compound	symmetry	system	theory	remark	result
Hf2PdAg	Fm-3m	-	PBEsol	-	lowest optical phonon frequency at Γ (imaginary shown as negative) 66.39 1/cm
Ba2Ag2Br	R-3m	-	r2SCAN+rVV10	-	C_abs/V of a small sphere in water (400–700 nm) 39 μm²/μm³; C_abs/V of a small sphere in water (700–1350 nm) 9.8 μm²/μm³
Al2(HPO3)3	P63/m	-	r²SCAN	-	avg. Bader charge (Al) 2.62 e; avg. Bader charge (H) -0.59 e; avg. Bader charge (P) 3.72 e; avg. Bader charge (O) -1.63 e
R-3m KBiS2(10-14) on Fd-3m Ge(110)	-	-	r2SCAN+rVV10	-	ideal work of separation (W_sep) 0.67 J/m^2; shortest interfacial contact distance 2.32 angstrom; dipole-induced potential shift at the interface -0.93 eV
Sc2Cu5Al5	Pmmm	-	r²SCAN	-	ħω_p (intraband, unscreened) 4.69 eV; unscreened plasma energy (minimum over polarisation directions) 4.45 eV; first (lowest) plasmon energy 15.43 eV; solar absorptance of an opaque sample 43 %; luminous transmittance of a 10 nm thick film 23 %; hyperbolic bandwidth 0.00 eV
Sc3Ir2Ga	P4/mmm	-	r²SCAN	-	shear modulus G 42.8 GPa; Young modulus 116 GPa; ν 0.36; crystallographic density Dx 9.46 g/cm3; bulk modulus (K) 133 GPa; universal elastic anisotropy index 6.1
MnPd3Au2	Cmmm	-	r2SCAN+SOC	-	orbital magnetic moment of gold with spins along the a axis 0.015 μ_B
ordered Mo0.5W0.5N2	P-6m2	superlattice with 2/2 periodicity	HSE06	-	crystallographic density Dx 9.957 g/cm3; mean NN distance 1.623 angstrom; a 2.893 angstrom; unit cell dimension c 15.45 angstrom; average distance d_avg from Mo to the 6 nearest atoms 2.073 angstrom; average distance d_avg from W to the 6 nearest atoms 2.079 angstrom
C4H4O2	P-1	-	r2SCAN+D3(BJ)	doubtful	electron effective mass m* 3.45 mₑ
ZrSnS3	Pnma	-	r2SCAN+rVV10	-	me* along b 0.31 mₑ; electron effective mass along the c axis 5.1 mₑ; electron effective mass me* along the a direction 11 mₑ
LaTe2	Pma2	-	r2SCAN+SOC	The undoped crystal's own electrons and holes change the coefficient by 10 μV/K or more up to 10²⁰ per cm³ at 300 K, up to 10²⁰ at 600 K and up to 10²⁰ at 900 K, and the second set's often at heavier doping and lower temperature too. Those values hang on the overlap, and on giving electrons and holes the same relaxation time. r2SCAN can close a real gap. HSE06 gives these bands no gap	intrinsic σ/τ at 300 K 22 ×10¹⁸ per Ω m s; intrinsic σ/τ at 600 K 36 ×10¹⁸ per Ω m s; intrinsic σ/τ at 900 K 50 ×10¹⁸ per Ω m s
Co (0001) deposited on YTaO4 (010) (M′-fergusonite structure)	-	-	r2SCAN+rVV10	-	interface distance d_int 2.08 angstrom
Zr3SnN	Cmcm	O dopant on a N site (O(N)), 1 in every 6 substituted	WC	-	electronic DOS in a window of about ±0.4 eV centered on the Fermi energy 0.521 states/eV per atom
MgPb3S4	R-3m	-	PBEsol	-	polycrystalline shear modulus in the Voigt-Reuss-Hill approximation 31.85 GPa; VRH-averaged elastic modulus E 81.92 GPa; elastic modulus C11 97.94 GPa; elastic modulus C12 41.44 GPa; elastic modulus C13 49.26 GPa
In6Se7	P21/m	Sb dopant on a Se site (Sb(Se)), 2e Wyckoff site, (x, y, z) = (0.24, 0.25, 0.23)	r2SCAN+rVV10 with HSE06 band edges	-	ε(0/−1) − Ev 0.00 eV; Ec − ε(0/−1) 0.30 eV
Zr2RhIr	Cmcm	-	r²SCAN	-	(ρλ)_max (worst transport axis) 43.6 ×10⁻¹⁶ Ω m²
ordered Nb2W0.5Mo2.5	P4/mmm	neutral Mo vacancy (V(Mo)) (site 1 of 3), supercell of 40 atoms	PBEsol+DMFT	-	largest long-lived d-shell local moment in the paramagnetic state 0.101 μ_B; largest equal-time local magnetic moment of any d shell 1.751 μ_B
TiO2	Pnma	-	r2SCAN shifted to the HSE06 gap	-	photon energy hν at the 1 per micron onset of direct absorption 4.57 eV; calculated offset of the absorption onset above the band gap 0.15 eV; photon energy hν at the 10 per micron onset of direct absorption 4.95 eV; direct-transition absorption coefficient α(589 nm) 0.00 per μm; photovoltaic efficiency limit of a 0.5 μm film from direct optical transitions 0.0 %
AgCuIn2Te4	I-42m	electrons	r2SCAN+SOC	The undoped crystal's own electrons and holes change the coefficient by 10 μV/K or more up to 10¹⁹ per cm³ at 600 K and up to 10¹⁹ at 900 K, and the second set's often at heavier doping and lower temperature too. Those values hang on the gap, and on giving electrons and holes the same relaxation time. r2SCAN usually makes a gap too narrow. HSE06 gives these bands a gap of 0.52 eV	thermopower at 600 K for a doping level of 1e+18 cm⁻³ -155 μV K⁻¹; thermopower at 600 K for a doping level of 1e+19 cm⁻³ -187 μV K⁻¹; thermopower at 600 K for a doping level of 1e+20 cm⁻³ -97 μV K⁻¹
Ba2Au6GaAl	C2/m	-	r²SCAN	-	first-neighbor distance r(Au–Al) 2.52 angstrom; first-neighbor distance r(Au–Ga) 2.55 angstrom; first-neighbor distance r(Ba–Au) 3.52 angstrom
ScHf3Zr3	P63/m	-	r²SCAN	-	ħω_p (intraband, unscreened) 2.98 eV; unscreened plasma energy (minimum over polarisation directions) 2.81 eV; first (lowest) plasmon energy 9.33 eV; solar absorptance of an opaque sample 41 %; luminous transmittance of a 10 nm thick film 17 %; hyperbolic bandwidth 0.00 eV
Ag3TaS4	P-43m	Cl dopant on a S site (Cl(S))	HSE06	further charges may be stable	ε(+1/−1) − Ev 1.64 eV; Ec − ε(+1/−1) 1.14 eV
La2Co2O3Se2	I4/mmm	-	the RPA on the spins' coupling (on r2SCAN+U's orbitals)	-	RPA ferromagnetic stabilization energy -22 meV per magnetic atom
Fe5AlSi4	P212121	(010) face	r²SCAN	-	surface formation energy 2.02 J/m^2